According to HSEsol, monoclinic Si<sub>2</sub>SnGe (Cc) (uniaxially strained by +1% along [001]) has a calculated E<sub>g</sub> of 0.90 eV.